Compound, Space group, Case, Functional, Remark, Magnetic moment [μB per atom], measured
tetragonal SrCuMg30O32, #123, -, r2SCAN+U, -, 0.00, -
cryolite-type Na3CuF6, #14, -, r2SCAN meta-GGA, the magnetic order is undecided, 0.20, -
monoclinic K2CuF8, #12, -, r2SCAN meta-GGA, -, 0.09, -
GdOBr, P4/nmm, -, r2SCAN+rVV10, -, 0.00, -
L12-ordered Ni3Co, -, -, AM05+SOC, -, 0.91, "Co0.25Ni0.75 (alloy, fcc, Fm-3m): saturation moment per atom 0.876 μB (298 K)"
HfWMn, Imma, -, r2SCAN meta-GGA, -, 0.00, -
cubic BiNi2O4, #227, -, r2SCAN meta-GGA, -, 0.44, -
tetragonal Mo3Ge2, #127, -, r2SCAN meta-GGA, -, 0.00, -
monoclinic Sr2CeNpN4, #10, -, r2SCAN meta-GGA, -, 0.38, -
tetragonal Ca2SiO4, #123, -, r2SCAN meta-GGA, -, 0.00, -
tetragonal CrBO4, #82, -, BLYP, -, 0.17, -
cubic Sc3SeS3, #214, -, r2SCAN+rVV10, -, 0.00, -
orthorhombic NbNF2, #61, -, r2SCAN+rVV10, -, 0.00, -
MgNb4O10, P1, -, r2SCAN meta-GGA, -, 0.00, -
trigonal SrCaMnF6, #149, -, r2SCAN+U, -, 0.56, -
rhombohedral Ti2Fe3Sb2, #160, -, r2SCAN meta-GGA, -, 0.00, -
orthorhombic NbCoNi2, #38, -, r2SCAN meta-GGA, -, 0.00, -
B20 CrGe, -, uniaxial strain ∥ [111]: -1.5%, DFT-LDA, -, 0.40, -
Ca2NdRuO6, Pc, -, r2SCAN meta-GGA, 4f moments left out, 0.00, -
orthorhombic CuMg2GaS4, #31, -, r2SCAN+rVV10, -, 0.00, -
triclinic Be11Si7O22N2, #1, -, r2SCAN meta-GGA, -, 0.00, -
tetragonal GdSnS, #129, -, HSE06 hybrid DFT, -, 2.34, -
tetragonal GdTe2, #129, -, r2SCAN+rVV10, -, 0.00, -
tetragonal NiRh2Zn3, #123, -, r2SCAN meta-GGA, -, 0.00, -
hexagonal CaSe, #194, -, r2SCAN meta-GGA, -, 0.00, -
trigonal In2Ga3As3S3, #157, -, r2SCAN meta-GGA, -, 0.00, -
hexagonal HfMnGaC, #187, ferromagnetic, MVS, -, 0.58, -
monoclinic K2Ag2PuSe4, #12, -, r2SCAN+rVV10, -, 0.00, -
orthorhombic AuVO4, #74, -, r2SCAN meta-GGA, -, 0.15, -
monoclinic K2PaNpN4, #10, -, r2SCAN meta-GGA, -, 0.25, -
cubic VCoCuAl, #216, -, r2SCAN meta-GGA, -, 0.00, -
VPb2Br6, C2/m, on the lattice of VPb2I6, PBEsol+SOC, -, 0.33, -